First-principles data

GeSi<sub>3</sub>O<sub>8</sub> (Cmmm) | rigid-ion Morse (force field) | volume of the conventional unit cell 206.7 Å³ | number of formula units Z 2
BiAuCs<sub>2</sub> (Cmcm) | r²SCAN | cell volume (Z = 4) 713.8 Å³
In2CS (P3m1) | MACE-MPA-0 (machine-learned potential) | cell volume V (4 atoms) 83.97 Å³
cubic zirconium(III) nitride | LDA | volume of the unit cell 92.65 Å³ | number of formula units Z 4 | volume per atom 11.58 Å³
Cd<sub>6</sub>SSe<sub>5</sub> (Cm) | LDA | unit cell volume 648.2 Å³ | number of atoms in the cell 24
RhMgCsF<sub>6</sub> (Imma) | r²SCAN | cell volume (36 atoms) 556.6 Å³
CuPt-ordered InAlP2 (R3m) | GGA-PBE | unit-cell volume (hexagonal axes) 282.2 Å³ | number of formula units Z 3
Au<sub>3</sub>Co (Pm-3m) | GGA-PBEsol (remark: not the ground state) | volume of the unit cell 62.20 Å³ | number of formula units Z 1
wurtzite cadmium monosulfide (P6<sub>3</sub>mc) | HSEsol | cell volume (Z = 2) 98.48 Å³
Sc6BiSb2Se3 (C2/m) | GGA-PBEsol | conventional cell volume (Z = 2) 532.5 Å³
ordered CsK<sub>0.5</sub>Rb<sub>0.5</sub>Te<sub>3</sub> (Cm) | GGA-PBEsol | unit cell volume 806.3 Å³ | number of atoms in the cell 20 | volume per atom 40.32 Å³
SrI<sub>2</sub>·H<sub>2</sub>O (Pnma) | r²SCAN+rVV10 | cell volume V 536.4 Å³ | number of formula units Z 4
PtBi2 (P31m) | rev-vdW-DF2 | volume of the unit cell 237.4 Å³ | number of formula units Z 3 | volume per atom 26.38 Å³
CrMn<sub>5</sub> (Cmmm) | GGA-PBEsol | unit cell volume 127.2 Å³ | number of formula units Z 2 | volume per atom 10.60 Å³
Mg<sub>3</sub>Ba (P6<sub>3</sub>/mmc) | SevenNet-0 (machine-learned potential) | unit cell volume (8 atoms) 261.8 Å³
LaSrF<sub>5</sub> (P4/mmm) | r²SCANh | cell volume (7 atoms) 96.11 Å³
Sc2FeRh (Fm-3m) | r²SCAN | cell volume 266.7 Å³ | number of atoms in the cell 16
Mn3VRh4 (Im-3m) | PET-OMat-S (machine-learned potential) | cell volume 223.7 Å³ | number of formula units Z 2 | volume per atom 13.98 Å³
SnNi<sub>3</sub>La<sub>2</sub> (P-6m2) | LDA | cell volume 122.2 Å³ | number of atoms in the cell 6 | volume per atom 20.36 Å³
C14 Laves phase Cu<sub>3</sub>Mg<sub>2</sub>Si | r²SCAN | volume of the conventional unit cell (12 atoms) 167.2 Å³ | volume per atom 13.93 Å³
TiLaNO<sub>2</sub> (Pmma) | GGA-PBE | unit-cell volume (10 atoms) 124.6 Å³
ordered In<sub>0.5</sub>Ga<sub>0.5</sub>S<sub>0.75</sub>Se<sub>0.25</sub> (Cm) | LDA | unit cell volume (16 atoms) 382.8 Å³
NbTa<sub>2</sub>Si<sub>6</sub> (C222) | GGA-PBE | unit-cell volume 264.8 Å³ | number of atoms in the cell 18 | volume per atom 14.71 Å³
Ni<sub>4</sub>TiGe<sub>5</sub> (P4/mmm) | GGA-PBEsol | unit cell volume 131.1 Å³ | number of formula units Z 1